Q: What does r2SCAN give for TaNb(PO<sub>4</sub>)<sub>3</sub> (R3c, #161)?
A: The net magnetic moment per f.u. is 1.00 μB.

Task: estimate the r2SCAN result for Sr<sub>2</sub>GaTaO<sub>6</sub> (I4/m, #87).
Answer: net magnetic moment per f.u. 0.00 μB

Task: estimate the r2SCAN result for RbAuTeO<sub>6</sub> (Imma, #74).
Answer: net magnetic moment per f.u. 0.00 μB

Task: estimate the r²SCAN+rVV10 result for ZrOTe (P4/nmm, #129).
Answer: net magnetic moment per f.u. 0.00 μB

Task: estimate the HSE06 result for AlF<sub>3</sub> (P6<sub>3</sub>22, #182).
Answer: net magnetic moment per f.u. 0.00 μB

Task: estimate the r²SCAN+rVV10 result for ReB<sub>26</sub>N<sub>27</sub> (Cm, #8).
Answer: net magnetic moment per f.u. 0.00 μB

Task: estimate the r²SCAN+rVV10 result for Cs2SnBrF5 (I4mm).
Answer: net magnetic moment per f.u. 0.00 μB

Task: estimate the HSE03 result for CoNi<sub>3</sub>Cu<sub>2</sub> (Pmn2<sub>1</sub>, #31) (remark: another spin order may be lower).
Answer: net magnetic moment per f.u. 4.30 μB

Q: What does PBEsol give for CoPd<sub>4</sub>In<sub>5</sub> (P4/mmm, #123) (remark: another spin order may be lower)?
A: The net magnetic moment per f.u. is 0.53 μB.

Q: What does r2SCAN give for Ba4PbBi3O12 (C2/m)?
A: The net magnetic moment per f.u. is 0.00 μB.

Task: estimate the PBEsol result for IrV<sub>3</sub>O<sub>8</sub> (C2/m, #12) (remark: another spin order may be lower).
Answer: net magnetic moment per f.u. 1.6 μB

Q: What does PBE give for CoNiCu (I4mm) (remark: another spin order may be lower)?
A: The net magnetic moment per f.u. is 2.18 μB.

Q: What does AM05 give for rutile NiF2 (P42/mnm)?
A: The net magnetic moment per f.u. is 0.00 μB.

Q: What does HISS give for Mn3As (Pm-3n)?
A: The net magnetic moment per f.u. is 10.39 μB.

Task: estimate the HSEsol result for K2NaSiH3S2 (I4cm).
Answer: net magnetic moment per f.u. 0.00 μB

Task: estimate the PBEsol+U result for CdNiF<sub>4</sub> (Cmmm, #65) (remark: other calculations of this phase find no net moment).
Answer: net magnetic moment per f.u. 2.00 μB